Q: What does r²SCAN+rVV10 give for trigonal CaCl2·6H2O in P321?
A: The shear modulus is 12.8 GPa, the Young's modulus is 33.3 GPa, the Poisson ratio is 0.30, the density is 1.80 g/cm³, the hydrostatic bulk modulus is 27.2 GPa and the universal anisotropy index is 0.34.
In experiments on CaCl2·6H2O (P321), the density is 1.7182 g/cm³ (277 K).

Q: What does MACE-MPA-0 (machine-learned potential) give for rhombohedral ordered CaSi0.5Ge0.5O3 in R-3m ((2+2) SL)?
A: The bulk modulus is 179 GPa.

Task: estimate the r2SCAN result for orthorhombic Ti2Ni3Si4 in Cmce.
Answer: colour CIELAB (L*) 75, colour CIELAB (a*) 1, colour CIELAB (b*) 1 and colour CIELAB (C*) 2

Task: estimate the r²SCAN+U+rVV10 result for monoclinic potassium tetrachlorocobaltate (K2CoCl4) in P21/m.
Answer: net magnetic moment 0.00 μB per atom

Q: What does r²SCAN shifted to the HSE06 gap give for orthorhombic sodium bis(oxalato)borate (NaBC4O8) in Cmcm?
A: The onset of direct absorption at 1 per μm is 5.54 eV, the theoretical onset above band gap is 0.13 eV, the onset of direct absorption at 10 per μm is 5.84 eV, the direct absorption at 589 nm is 0.00 per μm and the efficiency of an ideal solar cell 0.5 μm thick by direct absorption is 0.0 %.

Task: estimate the r²SCAN + spin-orbit coupling result for mobile holes (h⁺) in tetragonal MgBeSi2As4 in I-4.
Answer: highest power factor over relaxation time (with a coefficient of at least 100 microvolt per K, 300 K) 10 ×10¹⁰ W/(m K² s)

Q: What does r2SCAN give for tetragonal SrSc4Mg5 in P4/mmm?
A: The electrons per atom (filled shells, Sc 3d) is 2.1 and the band centre from the Fermi level (filled shells, Sc 3d) is -0.88 eV.

Q: What does r2SCAN give for neutral interstitial Li in monoclinic Al6N2P3As in Cm (36 atoms per supercell)?
A: The theoretical widest gap near the Fermi level is 0.941 eV and the theoretical gap between filled and empty levels is 0.000 eV.

Q: What does PET-OMat-S (machine-learned potential) give for the (0001) surface of Fe7Ni2 in P-3m1 (21.9 Å film)?
A: The surface energy is 2.65 J/m².

Q: What does r²SCAN+rVV10 give for triclinic Mg2In4Bi3 in P-1?
A: The elastic constant (C44) is 10.2 GPa, the elastic constant (C55) is 16.6 GPa, the elastic constant (C66) is 11.3 GPa, the elastic constant (C14) is 1.7 GPa, the elastic constant (C15) is 0.2 GPa and the elastic constant (C16) is 0.5 GPa.

Task: estimate the HSE06 + spin-orbit coupling result for mobile holes (h⁺) in beta-silver bismuth selenide.
Answer: Seebeck coefficient at 600 K (doping 1e+18 per cm³) 293 μV/K, Seebeck coefficient at 600 K (doping 1e+19 per cm³) 458 μV/K, Seebeck coefficient at 600 K (doping 1e+20 per cm³) 281 μV/K and Seebeck coefficient at 600 K (doping 1e+21 per cm³) 114 μV/K

Q: What does r2SCAN give for monoclinic FeTi2Si2 in C2/m (-1% (001) biaxial strain)?
A: The density of states within about 0.2 eV of the Fermi level is 0.489 states/eV per atom, the energy relative to the unstrained cell is 3.507 meV/atom and the mean in-plane stress, positive in tension is -3.841 GPa.

Q: What does r²SCAN+rVV10 give for Fm-3m Pt(111) on R-3m Bi2Te2S(0001)?
A: The shortest distance across is 2.54 Å.

Task: estimate the r²SCAN + spin-orbit coupling result for n-type carriers in tetragonal CoIn3 in P42/mnm (remark: The undoped crystal's own electrons and holes change the coefficient by 10 μV/K or more up to 10²¹ per cm³ at 300 K, up to 10²¹ at 600 K and up to 10²¹ at 900 K, and the second set's often at heavier doping and lower temperature too. Those values hang on the overlap, and on giving electrons and holes the same relaxation time).
Answer: highest power factor over relaxation time (300 K) 1.2 ×10¹⁰ W/(m K² s), highest power factor over relaxation time (600 K) 9.9 ×10¹⁰ W/(m K² s) and highest power factor over relaxation time (900 K) 28 ×10¹⁰ W/(m K² s)

Q: What does r2SCAN give for trigonal Ba3Tm2ReO9 in P-3m1?
A: The states at the Fermi level per eV per atom of its element (Ba 5d) is 0.035, the states at the Fermi level per eV per atom of its element (Tm 5d) is 0.043, the states at the Fermi level per eV per atom of its element (Re 5d) is 1.06 and the states at the Fermi level per eV per atom of its element (O 2p) is 0.073.

Q: What does r²SCAN + spin-orbit coupling give for tetragonal zinc indium telluride (ZnIn2Te4) in P-42m (remark: The undoped crystal's own electrons and holes change the coefficient by 10 μV/K or more up to 10¹⁸ per cm³ at 900 K, and the second set's often at heavier doping and lower temperature too. Those values hang on the gap, and on giving electrons and holes the same relaxation time. r2SCAN usually makes a gap too narrow. HSE06 gives these bands a gap of 1.23 eV)?
A: The undoped Seebeck coefficient with scattering by density of states (600 K) is -410 μV/K and the undoped Seebeck coefficient with scattering by density of states (900 K) is -381 μV/K.

Q: What does r²SCAN+rVV10 give for triclinic SiH2SeS in P1?
A: The nearest neighbours (H–H) is 0.75 Å, the nearest neighbours (Si–S) is 2.17 Å and the nearest neighbours (Si–Se) is 2.28 Å.

Q: What does r2SCAN give for orthorhombic CoNiCuIn in Pmmm?
A: The net magnetic moment is 0.39 μB per atom.

Q: What does r2SCAN give for monoclinic Li3Cu2O4 in C2/m?
A: The formation energy is -1.43 eV per atom.

Task: estimate the r²SCAN+rVV10 result for tetragonal AuAl5Te8 in P-42m (at a temperature of 600 K).
Answer: lattice thermal conductivity (a) 0.78 W/(m K), lattice thermal conductivity (b) 0.78 W/(m K) and lattice thermal conductivity (c) 0.29 W/(m K)

Q: What does r²SCAN+rVV10 give for monoclinic Ba4PN in P2/m?
A: The cohesive energy is 3.64 eV/atom and the density is 3.91 g/cm³.

Q: What does r2SCAN give for orthorhombic palladium(II) bromide (PdBr2) in Pnma?
A: The shear modulus is 4 GPa and the Young's modulus is 10 GPa.

Task: estimate the r2SCAN result for rhombohedral SrLa2Pd9 in R-3m.
Answer: interband ε2 (0.5 eV) 37, interband ε2 (0.75 eV) 42, interband ε2 (1 eV) 30, interband ε2 (1.25 eV) 31, interband ε2 (1.5 eV) 32 and interband ε2 (2 eV) 21

Q: What does r2SCAN give for KNa2NpO4 in Fmmm?
A: The sizes of spin moments (with spin-orbit coupling, Np) is 1.57 μB.

Task: estimate the r2SCAN result for tetragonal ordered Pd5AuSe0.5S0.5 in I4/mmm (+1% uniaxial deformation along [001]).
Answer: lattice constant a 5.620 Å, lattice constant c 14.19 Å, density 11.63 g/cm³, mean distance to the nearest neighbour 2.564 Å, shortest distance from Se to its first shell of neighbours 2.510 Å and longest distance from Se to its first shell of neighbours 2.510 Å

Q: What does r²SCAN+rVV10 give for monoclinic SrYMnSe4 in P21/m?
A: The elastic constant (C11) is 88.4 GPa, the elastic constant (C12) is 34.1 GPa, the elastic constant (C13) is 25.1 GPa, the elastic constant (C22) is 75.7 GPa, the elastic constant (C23) is 30.3 GPa and the elastic constant (C33) is 83.8 GPa.

Q: What does r²SCAN+rVV10 give for monoclinic InIBr2 in C2/m?
A: The hole mass (at 2° from [101]) is 0.57 m_e, the hole mass (along b) is 2.2 m_e and the hole mass (at 2° from [10−1]) is 4.5 m_e.

Task: estimate the PET-MAD-S 1.6 (machine-learned potential) result for triclinic ScSbS2 in P1 (keeping the ScBiS2 lattice) (remark: doubtful).
Answer: lowest optical phonon at the zone centre (negative if imaginary) 44.24 cm⁻¹

Task: estimate the PBEsol result for monoclinic Cd3Y4Fe2 in P2/m (keeping the Mg3Y4Fe2 lattice).
Answer: net magnetic moment 0.30 μB per atom

Task: estimate the r2SCAN result for Sn-119 Moessbauer spectrometry of hexagonal Ca3NiIn3Sn2 in P-62m.
Answer: isomer shift against CaSnO3 or SnO2 (Sn) 1.98 mm/s, quadrupole splitting (Sn) 1.85 mm/s, field gradient Vzz (Sn) -22.3 ×10²¹ V/m² and field gradient's asymmetry (Sn) 0.00

Task: estimate the r2SCAN result for monoclinic Y2AlSiC in P21/m.
Answer: shear modulus 58.2 GPa, Young's modulus 144 GPa, Poisson ratio 0.24, density 4.15 g/cm³, hydrostatic bulk modulus 89.5 GPa and universal anisotropy index 0.21

Task: estimate the r²SCAN+rVV10 result for Fm-3m NdS(100) on C2/c Li3TaO4(010) (remark: this method failed a lab check: work of separation).
Answer: work of separation 0.700 J/m²